{"formula": "Na2ErSbS4", "sg": "P2/m", "xc": "HSE06", "remark": "4f levels left out", "calculated smallest direct gap [eV]": 2.28, "calculated Eg^SOC [eV]": 2.06, "calculated SOC-corrected minimum direct gap [eV]": 2.23}
{"formula": "PbInCrCl6", "sg": "P312", "xc": "HSE06", "calculated smallest direct gap [eV]": 2.46, "calculated Eg^SOC [eV]": 2.30}
{"formula": "YCu4Au3O12", "sg": "Im-3", "xc": "HSE06", "calculated smallest direct gap [eV]": 2.07, "calculated Eg^SOC [eV]": 1.91}
{"formula": "NaMo3Re3Te6Se2", "sg": "R3", "xc": "HSE06", "calculated smallest direct gap [eV]": 1.52}